Simulation summary

formula; space group; system; theory; remark; result
Fe3Co2Ir2Cu; P4mm; 1 + 1 superlattice; MACE-MPA-0 (machine-learned potential); -; incompressibility 201 GPa
monoclinic ThWO7Te; P21/c, no. 14; for T = 600 K; r2SCAN; -; "median mean free path of heat carriers 2.1 nm; median phonon group velocity (heat-carrying modes) 1.8 km s⁻¹; median lifetime of heat-carrying phonons 1.7 ps"
tetragonal GaIr2BaAs; I4mm, no. 107; -; r2SCAN; -; electronic density of states at the Fermi level N(E_F) 0.21 per eV per atom
type-II clathrate Ge; Fd-3m, no. 227; Li_i; r2SCAN with HSE06 band edges; -; "(0/+) CTL above the VBM 1.40 eV; (0/+) CTL below the CBM 0.02 eV"
In2AlGaB2N6; P1; -; r2SCAN; -; "lowest q = 0 optical phonon frequency ν_opt (minus sign if imaginary) 118.6 1/cm; relative permittivity ε_r (electronic contribution, averaged over directions) 5.406; zero-frequency electronic refractive index (directional average) 2.325"
orthorhombic PuCdCsSe3; Cmcm, no. 63; -; r2SCAN+rVV10 shifted to the HSE06 gap; -; "calculated excess of the optical onset over the energy gap 0.56 eV; lowest photon energy with direct absorption coefficient α_dir ≥ 10 μm⁻¹ 2.98 eV; direct-transition absorption coefficient α(589 nm) 0.00 per μm; ideal solar cell efficiency for a 0.5 μm thick absorber with direct absorption only 8.1 %"
orthorhombic Np2Rb2S5; Cmce, no. 64; -; r2SCAN+rVV10; -; local magnetic moment on Np 2.97 μ_B
Ni4N; Pm-3m; -; optB86b-vdW+SOC; -; "mean density of states in a window of roughly ±0.2 eV centred on E_F 1.615 states/eV per atom; largest local magnetic moment (spin contribution) 0.619 μ_B; largest magnitude of the atomic orbital moment μ_L 0.094 μ_B"
orthorhombic TaSc4N5; Immm, no. 71; -; r2SCAN; -; "single-crystal elastic constant C44 183 GPa; single-crystal elastic constant C55 190 GPa; single-crystal elastic constant C66 178 GPa"
trigonal InSi2HS; P3m1, no. 156; -; rev-vdW-DF2; -; lowest q = 0 optical phonon frequency ν_opt (minus sign if imaginary) 68.37 1/cm
monoclinic Ga2SrO4; P21/c, no. 14; Ga_Sr, Wyckoff position 4e at (0.22, 0.61, 0.23); r2SCAN with HSE06 band edges; -; "no-phonon line energy for hole trapping by the defect in charge state 0 2.79 eV; d_FC (hole capture, initial charge state 0) 1.49 eV; ⟨ħω⟩ (h⁺ capture, initial q = 0) 44 meV; vertical emission energy for radiative hole capture by the 0 state 1.30 eV; luminescence band width at room temperature for capture of a hole by the defect with charge 0 0.73 eV"
Ca4PdN2; Cmcm; P on N's site, in the growth that favours it most; r2SCAN with HSE06 band edges; -; "defect formation energy ΔH_D,q (q = +3, E_F = E_V) 1.78 eV; defect formation energy ΔH_D,q (q = +2, E_F = E_V) 1.87 eV"
Ga2TeSe2; I41md; Se vacancy; r2SCAN+rVV10 with HSE06 band edges; -; "no-phonon line energy for hole trapping by the defect in charge state -1 1.64 eV; d_FC (hole capture, initial charge state -1) 0.65 eV; ⟨ħω⟩ (h⁺ capture, initial q = -1) 13 meV; lower bound on the Huang–Rhys factor S for hole capture in charge state -1 49.6; classical hole capture barrier (q = -1) 0.37 eV; vertical emission energy for radiative hole capture by the -1 state 0.99 eV"
monoclinic CrBa2RbBr8; P2/m, no. 10; -; r2SCAN+U+rVV10; -; "antiferromagnetic ordering temperature 4.5 K; T_MF 8.9 K; Weiss temperature -8.9 K; magnon bandwidth W 1.5 meV; maximum spin wave speed c_max 1.4 km s⁻¹; minimum magnon velocity v_min 0.32 km s⁻¹"
hexagonal BaAlBO3F2; P-62c, no. 190; V_B, in the growth limit that most favours this defect; r2SCAN with HSE06 band edges; -; defect formation energy ΔH_D,q (q = -3, E_F = E_V) 16.64 eV
Ba4Mg3Cu; P4/mmm; -; PBEsol; -; atomic volume 36 Å³ per atom
rhombohedral TiMnPbBaO6; R3m, no. 160; -; r2SCAN+U; -; incompressibility 108 GPa
trigonal HgGeSe; P3m1, no. 156; -; r2SCAN+rVV10 shifted to the HSE06 gap; -; "refractive index in the long-wavelength limit 3.39; electronic contribution to the dielectric constant 11.5; optical constant n at 589 nm 4.70; birefringence in the long-wavelength limit 0.081; birefringence value (Δn) at λ = 589 nm 0.379; lowest photon energy with direct absorption coefficient α_dir ≥ 1 μm⁻¹ 1.55 eV"
tetragonal InPt2Np2; P4/mbm, no. 127; (1 0 0) surface, slab thickness = 3.8 Å; PBEsol; not the ground state; "mean density of states in a window of roughly ±0.2 eV centred on E_F 3.381 states/eV per atom; DOS spin polarization near E_F 83.60 %; largest local magnetic moment (spin contribution) 3.582 μ_B"
CaTa2O6; Pnma; -; r2SCAN; -; highest principal lattice thermal conductivity (LTC) at room temperature from an r2SCAN phonon BTE calculation 9.72 W/mK
monoclinic ZrZn2S4; Cm, no. 8; -; r2SCAN+rVV10; -; atomic volume 21 Å³ per atom
AlAs; -; Be_Al–V_As; r2SCAN; the host may rearrange around Be_Al–v_As(-2); association energy (energy cost of separating the pair) for Be_Al′ + V_As′ ⇌ (Be_Al-V_As)′′ -0.14 eV
cubic Ni3Hf; Pm-3m, no. 221; -; PBEsol+DMFT; -; "largest persistent d-electron local moment in the paramagnet 0.021 μ_B; instantaneous d-shell moment (maximum over sites) 1.015 μ_B; ratio of the quasiparticle effective mass to the band mass 1.129"
BiAsN; Cm; (001) surface, ending in Bi over As, from the bulk band edges; HSE06; -; surface electron affinity (EA) 3.4 eV